Calculated properties

r²SCAN predicts that PdRhGeO6 (space group P42nm) has an average QTAIM charge of Pd of 1.60 e, an average QTAIM charge of Rh of 1.74 e, an average QTAIM charge of Ge of 2.56 e and an average QTAIM charge of O of -0.98 e. r²SCAN+rVV10 gives TiSeO3F2 (space group P21/c) an average QTAIM charge of Ti of 2.46 e, an average QTAIM charge of Se of 2.23 e, an average QTAIM charge of O of -1.10 e and an average QTAIM charge of F of -0.70 e. r²SCAN gives Co12 Gd2 P7 (space group #174) an average QTAIM charge of Gd of 1.55 e, an average QTAIM charge of Co of 0.14 e and an average QTAIM charge of P of -0.69 e. r²SCAN predicts that Ag3 Pd1 Zn4 (space group #53) has an average QTAIM charge of Pd of -0.45 e, an average QTAIM charge of Ag of -0.18 e and an average QTAIM charge of Zn of 0.25 e. r²SCAN gives Cr2 Pd1 Pt5 (space group #55) an average QTAIM charge of Cr of 1.17 e, an average QTAIM charge of Pd of -0.15 e and an average QTAIM charge of Pt of -0.44 e. r²SCAN+rVV10 gives C12H11Br2NO2 (space group P-1) an average QTAIM charge of C of 0.24 e, an average QTAIM charge of H of 0.08 e, an average QTAIM charge of O of -1.19 e, an average QTAIM charge of N of -1.28 e and an average QTAIM charge of Br of -0.07 e. r²SCAN predicts that Mg5Rh2AgBi2 (space group P4/mbm) has an average QTAIM charge of Mg of 1.51 e, an average QTAIM charge of Rh of -2.24 e, an average QTAIM charge of Ag of -1.87 e and an average QTAIM charge of Bi of -0.60 e. r²SCAN predicts that Ir5 Nb1 (space group #65) has an average QTAIM charge of Nb of 1.67 e and an average QTAIM charge of Ir of -0.33 e.